Calculated properties

At the optB86b-vdW level, gold substituting for palladium (Au$_\text{Pd}$) (site 1 of 2) in Ni3Ti-type TiPd$_{3}$ (8.33% Au) shows a density of electronic states g(E) within roughly 0.4 eV on either side of the Fermi level of 0.719 states/eV per atom. At the r2SCAN level, MgAlVS$_{4}$ (space group Imma) shows a 3p-projected electron count per Al site in the occupied bands of 1.7, a 3d-projected electron count per V site in the occupied bands of 3.5, an occupied V 3d band centre relative to the VBM of -1.60 eV, a 3p-projected electron count per S site in the occupied bands of 4.9 and an occupied S 3p band centre relative to the VBM of -2.81 eV. At the r2SCAN level, Y$_{2}$VGa$_{6}$ (space group P-3m1) shows a V$_{zz}$(Ga) of -5.33 ×10²¹ V/m², an EFG asymmetry parameter η at the Ga site of 0.41, an unsigned quadrupole coupling constant (QCC) of Ga of 22.0 MHz and a frequency of the uppermost Ga NQR line of 11.3 MHz. According to r2SCAN, amorphous SiO$_{2}$ with an Au$_{3}$Nb metal gate (remark: a learned potential made the glass) has a metal gate effective work function of 4.48 eV, a vacuum WF of the gate electrode with the dielectric removed of 4.78 eV and an unrelaxed W$_{sep}$ of 0.127 J/m2. At the r2SCAN level, ScHfZn$_{2}$ (space group P4/mmm) shows an average Bader volume of Sc of 11.9 Å³, an average Bader volume of Hf of 17.5 Å³ and an average Bader volume of Zn of 21.3 Å³. According to r2SCAN+rVV10, KLiBaBr$_{4}$ (space group P2$_{1}$/m) has an electron effective mass m$_{e}$* along the b direction of 0.46 mₑ, an electron m* at 2° relative to the c axis of 0.48 mₑ and a m$_{e}$* at 2° from the (100) plane normal of 0.64 mₑ. At the r2SCAN and r2SCAN+rVV10 level, SrSnOTe (space group Pnma) shows an optical permittivity ε$_{opt}$ of 8.95, a lattice contribution to the permittivity ε$_{latt}$ of 17.8, a real part of the refractive index of 2.99, a linear birefringence of 0.953, a sub-bandgap reflectance of 0.249 and an electronic polarizability α$_{e}$ of 17.9 Å³ per formula unit. According to r2SCAN, LiAg$_{2}$VS$_{4}$ (space group I-42m) has a valence-band hole effective mass within the ab plane of 1.2 mₑ and a hole effective mass along [001] of 47 mₑ. At the r2SCAN level, GdAu2O4 (space group C2/c) shows a 5d-projected electron count per Gd site in the occupied bands of 1.1, an occupied Gd 5d band centre relative to the VBM of -4.54 eV, a 4f-projected electron count per Gd site in the occupied bands of 7.1, an occupied Gd 4f band centre relative to the VBM of -4.12 eV, a 5d-projected electron count per Au site in the occupied bands of 9.0 and an occupied Au 5d band centre relative to the VBM of -4.57 eV. According to r2SCAN, TiMnP (space group P-62m) has an ε′(633 nm) of 1.3 and an Im(ε) at 633 nm of 23. According to r2SCAN, LaAg2Au2 (space group I4/mmm) (remark: metallic, and in good metals electrons carry most of the heat) has a B/G ratio of 4.20, a longitudinal acoustic velocity of 3.26 km/s, a transverse sound velocity of 1.39 km/s, a Debye-averaged speed of sound of 1.57 km/s, a Debye temperature θ$_{D}$ of 166 K and a κ$_{L}$,min of 0.43 W m⁻¹ K⁻¹. At the r2SCAN level, BaNi$_{2}$P$_{3}$ (space group Cmcm) shows a second-order elastic constant C$_{11}$ of 173 GPa, a second-order elastic constant C$_{12}$ of 31.6 GPa, a second-order elastic constant C$_{13}$ of 50.4 GPa, a second-order elastic constant C$_{22}$ of 61.1 GPa, a second-order elastic constant C$_{23}$ of 44.4 GPa and a second-order elastic constant C$_{33}$ of 112 GPa. At the r2SCAN level, Pd$_{6}$Al$_{2}$B (space group Fm-3m) shows an absorptive part of the interband relative permittivity at 0.5 eV of 26, an absorptive part of the interband relative permittivity at 0.75 eV of 15, an absorptive part of the interband relative permittivity at 1 eV of 33, an absorptive part of the interband relative permittivity at 1.25 eV of 47, an absorptive part of the interband relative permittivity at 1.5 eV of 43 and an absorptive part of the interband relative permittivity at 2 eV of 22. At the r2SCAN+rVV10 level, a (001)-oriented alpha-vanadium pentoxide surface (space group Pmmn) (terminated by O over V) shows a Δz of surface O (positive away from the slab center) of 0.04 Å. At the LAK level, scandium tantalate (ScTaO$_{4}$) (space group Pnc2) shows a hole conductivity effective mass (directional harmonic mean) of 2.714 mₑ. According to r2SCAN, a (100)-oriented SrRh$_{5}$As$_{2}$ surface (space group Immm) (terminated by SrRh$_{5}$As$_{2}$ over SrRh$_{5}$As$_{2}$) has an azimuthally averaged tensile surface stress of 1.8 N/m. According to HSE06+D3, Ni$_{2}$TiIn (space group Fm-3m) has a total magnetic moment per atom of 0.17 μB per atom. At the r2SCAN+rVV10 level, KGe$_{2}$Cl$_{6}$ (space group C2/m) shows a theoretical energy band gap of 0.00 eV. According to r2SCAN, amorphous Fe$_{0.63}$Co$_{0.13}$Ti$_{0.1}$B$_{0.14}$ (remark: a learned potential made the glass) has a mass density ρ$_{m}$ of 7.22 g cm⁻³. At the r2SCAN+rVV10 with HSE06 band edges level, a Sr$_{3}$BiN(100) [Pm-3m]/TaON(100) [P2$_{1}$/c] stack shows a VBO (film relative to the substrate) of 1.87 eV and a CBO (film relative to the substrate) of -0.48 eV. At the PBEsol level, PbGeSi$_{8}$ (space group R3m) shows a single-crystal elastic constant C33 of 155.0 GPa, a single-crystal elastic constant C44 of 37.66 GPa, a Poisson's ratio from the Hill-averaged bulk and shear moduli of 0.273, a longitudinal wave speed c$_{L}$ in a polycrystal of 5.938 km/s, a transverse acoustic velocity v$_{T}$ in polycrystalline form of 3.316 km/s and a θ$_{D}$ from the mean sound velocity of 393.4 K. According to dielectric-dependent PBE0, amorphous Al$_{0.5}$Dy$_{0.5}$O$_{1.09}$N$_{0.27}$ on 4H-SiC (remark: a learned potential made the glass; 4f levels left out) has a theoretical dielectric film band gap (E$_{g}$) of 4.863 eV. At the r2SCAN+rVV10 level, BiInBr$_{6}$ (space group C2) shows a valence-band hole effective mass at an angle of 12° to the reciprocal axis a* of 1.2 mₑ, a hole effective mass at 12° from the c axis of 2.4 mₑ and a hole eff. mass (b direction) of 3.1 mₑ. At the r2SCAN level, La$_{2}$Zn$_{2}$Al (space group Cmmm) shows a hyperbolic bandwidth of 0.00 eV and a mean interband ε″ (800–2500 nm) of 34.